{"compound": "KGeNbO5", "space_group": "C2/c", "method": "r2SCAN", "ΔE_hull [meV atom⁻¹]": 20, "cohesive energy [eV/atom]": 5.57, "density ρ [g/cm^3]": 4.29}